film of Cu3TaS4(110) on SbI3(01-12); r2SCAN+rVV10; work of separation per unit area 0.598 J/m2; closest atomic contact across the interface 2.48 angstrom; interface dipole potential step ΔV 0.203 eV
RbAlS2 [Ama2]; SevenNet-0 (machine-learned potential); G_VRH 4.47 GPa; Young's modulus (Voigt–Reuss–Hill average) 12.18 GPa; Hill-averaged Poisson ratio 0.361; speed of sound (longitudinal, polycrystalline) 3.062 km/s; transverse elastic wave velocity in the polycrystal 1.429 km/s; θD from elastic constants 148.7 K
V2CuZn [Pmma]; DFT-r2SCAN; Zn quadrupolar coupling magnitude 7.91 MHz; highest zero-field quadrupole resonance frequency of the Zn nuclei 2.13 MHz
Ni3Cu3In2 [Pmmm]; DFT-r2SCAN; σ_abs/V for a small spherical nanoparticle in water at λ = 400–700 nm 19 μm²/μm³; σ_abs/V for a small spherical nanoparticle in water at λ = 700–1350 nm 5.2 μm²/μm³
Na4Cu(P3O9)2·4H2O [P-1]; r2SCAN+U; μ_0M_s 0.026 T
Ca2CrAsO6 [P2_1/m]; r2SCAN+U; electron effective mass m* 1.00 m_e
film of Hf3Si2(100) on Ba4As2O(001); r2SCAN+rVV10 (remark: this method failed a lab check: work of separation); work of separation per unit area 1.81 J/m2
HfZn5 [Cmmm]; DFT-r2SCAN; EFG tensor eigenvalue Vzz for Hf 3.90 ×10²¹ V/m²; η of the EFG at Hf 0.06; Hf quadrupolar coupling magnitude 317 MHz; highest zero-field quadrupole resonance frequency of the Hf nuclei 68.0 MHz
BaPdSn3 [I4mm]; DFT-r2SCAN; real part ε1 of the complex permittivity for 633 nm light 1.1; dielectric loss factor ε″ at 633 nm wavelength 22
Rb2GdIrO6 [Fm-3m], 193Ir Mössbauer parameters; DFT-r2SCAN; δ(Ir) relative to metallic Ir 1.52 mm/s
hexagonal SrNiO3 [P63/mmc]; r2SCAN+U, under hydrostatic pressure; bulk modulus B under hydrostatic conditions 105.6 GPa
Pr24Mg7Nb [P4/mmm]; DFT-r2SCAN; ΔHf 0.02 eV atom⁻¹
amorphous Fe70B25Co5; DFT-r2SCAN (remark: a learned potential made the glass); material density 7.30 g/cm3
Ag3AsSe3 [R3c], (0001)-plane biaxial strain: +0.75%; DFT-r2SCAN; hole eff. mass (directional harmonic avg.) 0.477 m_e
cubic CsPbF3 [Pm-3m], conduction electrons; r2SCAN+SOC; Seebeck coefficient (1e+18 cm⁻³ doping, 600 K) -465 uV/K; Seebeck coefficient (1e+19 cm⁻³ doping, 600 K) -271 uV/K; Seebeck coefficient (1e+20 cm⁻³ doping, 600 K) -108 uV/K
ZrCoGe [P4/nmm], (100) surface, 13.3 Å film; r2SCAN+rVV10; density of states within about 0.2 eV of the Fermi energy 0.686 states/eV per atom